Simulation summary

At the DFT (r2SCAN) level, NbNiAl₂ (space group P4/mmm, tetragonal) shows a conventional cell volume of 56.56 Å³ and a number of formula units Z of 1.
According to SOGGA, SrAuSi₃ (space group I4mm, tetragonal) has a conventional cell volume (10 atoms) of 187.6 Å³.